DFT results

Crystal & Symmetry & Functional & Fröhlich polaron binding energy E_p (hole) [meV] & Electron Fröhlich polaron binding energy [meV] \\
\hline
ZnGeAsP & I212121 & r²SCAN & 5 & 4 \\